La12BiCuMg5Pt5O36 (space group P-1) / HSE06 / calculated band gap including spin-orbit coupling: 1.38 eV
WFe4Pt5 (space group P4/mmm) / r2SCAN / calculated band gap including spin-orbit coupling: 0.00 eV
Sc4SnTe4 (space group C2/m) / HSE06 / calculated band gap including spin-orbit coupling: 0.00 eV
BiAuAg (space group F-43m, No. 216) / r2SCAN / calculated band gap including spin-orbit coupling: 0.00 eV